1. Ag2ZnSiTe4 [I-4], Te vacancy: r2SCAN+rVV10 with HSE06 band edges (remark: further charges may be stable) ZPL (h⁺ capture at q = -1) 0.98 eV, relaxation energy E_rel (hole capture, initial charge -1) 0.46 eV, luminescence peak if a centre of charge -1 captures a hole radiatively 0.53 eV, spectral width of the emission at room temperature (h⁺ capture, initial q = -1) 0.36 eV
2. La3SbS6 [Cmc21], H at an interstitial site, at the chemical potential limit most favorable to the defect: r2SCAN+rVV10 with HSE06 band edges (remark: further charges may be stable) defect formation energy ΔHD,q (q = +1, EF = EV) 0.36 eV, defect formation energy ΔHD,q (q = -1, EF = EV) 1.81 eV
3. hexagonal Al5C3N (0001)/monoclinic MgV2O6 (001) interface: r2SCAN+rVV10 with HSE06 band edges Ev(Al5C3N) - Ev(MgV2O6) 2.71 eV, Ec(Al5C3N) - Ec(MgV2O6) 1.03 eV
4. Y8AsP4S3 [R-3m]: r2SCAN meta-GGA D(EF) 0.28 per eV per atom
5. barium iridium silicide BaIr2Si2 [Fddd]: r2SCAN meta-GGA CIELAB lightness L* 67, CIELAB red-green coordinate a* -7, b* (CIELAB color) -1, CIELAB chroma C* 7
6. zirconium nickel platinum germanide Zr4NiPt3Ge4 [Pm], uniaxial strain ∥ [010]: -1.5%: DFT (PBEsol) atomic volume 16.3 Å³ per atom
7. Ga0.9375Al0.0625N–In0.375Al0.1875Ga0.4375N heterointerface grown on Mg0.25Zn0.75O(0001): HSE06 + spin-orbit coupling Ec(In0.375Al0.1875Ga0.4375N) - Ec(Al0.0625Ga0.9375N) -0.737 eV, calculated Eg(Al0.0625Ga0.9375N) 3.131 eV, calculated Eg(In0.375Al0.1875Ga0.4375N) 2.213 eV
8. tin sulfide SnS [P63/mmc], at p = 1.5 GPa: PET-MAD-S 1.6 (machine-learned potential) H − HB1 70.74 meV/atom